DFT results

| crystal | symmetry | lab value | functional | remark | result |
|---|---|---|---|---|---|
| monoclinic Ni3GeO5 | P2_1/c | - | r2SCAN+U | - | density 6.17 g/cm³; energy above competing phases 39 meV/atom |
| BaRu2O6 | P-31m | - | DFT-r2SCAN | - | density 5.38 g/cm³; energy above competing phases -34 meV/atom; cohesive energy 5.19 eV/atom |
| monoclinic NaCo2PtGeO8 | C2/m | - | DFT-r2SCAN | - | density 5.54 g/cm³; energy above competing phases 39 meV/atom; cohesive energy 4.60 eV/atom; states at Fermi level 0.11 per eV per atom |
| C15b CaMgNi4 | - | - | revTPSS | - | density 6.03 g/cm³; states at Fermi level 1.29 per eV per atom |
| rhombohedral K2Si | R-3m | - | r2SCAN+rVV10 | - | density 1.58 g/cm³; energy above competing phases 143 meV/atom; cohesive energy 2.17 eV/atom; states at Fermi level 0.39 per eV per atom |
| orthorhombic TiNbGe4 | F222 | - | r2SCAN+rVV10 | - | density 7.52 g/cm³; energy above competing phases 22 meV/atom; cohesive energy 5.05 eV/atom; states at Fermi level 0.33 per eV per atom |
| rhombohedral LiMoO2 | R-3m | - | r2SCAN+U | - | density 5.51 g/cm³; energy above competing phases -32 meV/atom |
| triclinic FeVMoO7 | P-1 | - | r2SCAN+U+rVV10 | - | density 3.72 g/cm³; energy above competing phases 15 meV/atom |
| HfNiSi | F-43m | - | DFT-r2SCAN | - | density 9.26 g/cm³; energy above competing phases 64 meV/atom; cohesive energy 6.08 eV/atom |
| orthorhombic YAl2BP4 | Imm2 | - | DFT-r2SCAN | - | density 2.843 g/cm³; mean distance to the nearest neighbour 2.226 Å; lattice constant a 3.893 Å; lattice constant b 11.88 Å; lattice constant c 7.012 Å; mean distance from the Y site to its 5 nearest neighbours 2.725 Å |
| monoclinic Gd2NbO5 | P2_1/c | - | DFT-r2SCAN | - | density 7.30 g/cm³; energy above competing phases 87 meV/atom; cohesive energy 6.95 eV/atom |
| rock-salt PbTe | Fm-3m | density 8.16 g/cm³ (300 K) | rev-vdW-DF2 | - | density 8.03 g/cm³; energy above competing phases -234 meV/atom |
| Sb2S5 | C2/c | Sb2S5 (amorphous): density 4.12 g/cm³ | DFT-r2SCAN | - | density 3.781 g/cm³; mean distance to the nearest neighbour 2.426 Å; lattice constant a 15.48 Å; lattice constant b 6.988 Å; lattice constant c 6.953 Å; β of the conventional cell 109.5 ° |
| monoclinic Ba4Sr3Ca2 | C2/m | - | DFT-r2SCAN | - | density 2.89 g/cm³ |
| MnAuS2 | R-3m | - | DFT-r2SCAN | - | density 6.53 g/cm³ |
| trigonal Zr4S2Se5Te | P3m1 | - | r2SCAN+D3(BJ) | - | density 5.178 g/cm³; mean distance to the nearest neighbour 2.664 Å; lattice constant a 3.775 Å; mean distance from the Zr site to its 6 nearest neighbours 2.685 Å |
| monoclinic Ba4Ga2O7 | P2_1/c | - | r2SCAN+rVV10 | - | density 5.98 g/cm³; energy above competing phases -52 meV/atom; cohesive energy 5.41 eV/atom |
| tetragonal Zr4CoAg | P4/mmm | - | DFT-r2SCAN | - | density 7.365 g/cm³; mean distance to the nearest neighbour 2.915 Å; lattice constant a 3.225 Å; lattice constant c 11.52 Å; mean distance from the Zr site to its first shell of neighbours 3.096 Å |
| tetragonal VFeNi2 | P4/mmm | - | DFT-r2SCAN | - | density 8.20 g/cm³ |
| K4LiSn2N3 | P212121 | - | DFT-r2SCAN | - | density 2.67 g/cm³; energy above competing phases 37 meV/atom; cohesive energy 2.84 eV/atom |
| tetragonal HfRh2Cu | P4/mmm | - | DFT-r2SCAN | - | density 12.75 g/cm³; mean distance to the nearest neighbour 2.703 Å; lattice constant a 4.012 Å; lattice constant c 3.623 Å; mean distance from the Cu site to its 12 nearest neighbours 2.748 Å |
| orthorhombic Y2Ir2Zn | Immm | - | DFT-r2SCAN | - | density 10.44 g/cm³; mean distance to the nearest neighbour 2.725 Å; lattice constant a 4.131 Å; lattice constant b 5.836 Å; lattice constant c 8.282 Å; mean distance from Y to its 15 nearest neighbours 3.262 Å |
| melt-quenched amorphous Si-Ca-O-N (cation ratio Si:Ca = 88:12, N/(N+O) = 0.51) | - | - | r2SCAN+rVV10 | a learned potential made the glass | density 2.70 g/cm³ |
| trigonal RhPt3Sb4 | P-3m1 | - | DFT-r2SCAN | - | density 11.96 g/cm³; energy above competing phases 9 meV/atom; cohesive energy 4.54 eV/atom; states at Fermi level 0.43 per eV per atom |